## BeCd3S4 (I-42m)
a thermal average over PBEsol's bands (fitted to HSE06's, with spin-orbit coupling) results
holes' conductivity mass on HSE06's bands: 0.991 mₑ